DFT results

Ta6CrRu (space group I4/mmm) / DFT (r2SCAN) / states at the Fermi level per eV per atom of its element (Ta 5d): 0.48 / states at the Fermi level per eV per atom of its element (Cr 3d): 0.66 / states at the Fermi level per eV per atom of its element (Ru 4d): 0.21
Ti2MgSrN4 (space group P4mm, tetragonal) / HSE12s / calculated band gap: 2.04 eV
NbGaCa4O8 (space group P2_1/c, monoclinic) / DFT (r2SCAN) / nearest neighbours (Ga–O): 1.82 Å / nearest neighbours (Nb–O): 1.88 Å / nearest neighbours (Ca–O): 2.23 Å
Sn2BeMgAs4 (space group I-4, tetragonal), n-type carriers / HSE06+SOC / Seebeck coefficient at 600 K (doping 1e+18 per cm³): -482 μV/K / Seebeck coefficient at 600 K (doping 1e+19 per cm³): -289 μV/K / Seebeck coefficient at 600 K (doping 1e+20 per cm³): -129 μV/K / Seebeck coefficient at 600 K (doping 1e+21 per cm³): -75 μV/K
hexagonal Ti (10-10) covered by cubic TaC (100) / r2SCAN+rVV10 / work of separation: 3.78 J/m² / shortest distance across: 2.07 Å / contact potential: -0.33 eV
BiLi5O (space group Pna2_1, orthorhombic) / DFT (r2SCAN) / density: 4.04 g/cm³ / energy above competing phases: 18 meV/atom / cohesive energy: 3.05 eV/atom
Ga4CdSb4S (20-25) surface (space group R3m, rhombohedral) / r2SCAN+rVV10 / surface energy: 0.73 J/m²
Bi2FrS4 (space group P-1, triclinic) / r2SCAN+rVV10 / electrons per atom (filled shells, Bi 6s): 1.9 / band centre from the valence band top (filled shells, Bi 6s): -10.25 eV / electrons per atom (filled shells, Bi 6p): 2.3 / electrons per atom (filled shells, S 3p): 4.7 / band centre from the valence band top (filled shells, S 3p): -2.21 eV
Y2Pt3GeSi4 (space group P-4m2) / DFT (r2SCAN) / permittivity at 633 nm (ε1): 4.1 / permittivity at 633 nm (ε2): 20
TiFe2O5 (space group C2/c, monoclinic) / r2SCAN+U / lead of the best altermagnetic order over the best other: -18.4 meV per magnetic atom
Sn4HfS4Se6 (space group P3m1, trigonal) / PET-OMat-S+D3(BJ) (machine-learned potential) (remark: without LO-TO splitting) / highest zone-center phonon frequency: 328 cm⁻¹
AlN (space group F-43m) / r2SCAN with the gap of HSE06, with independent particles / film's extinction coefficient k at 365 nm: 0.00 / film's refractive index n at 365 nm: 2.10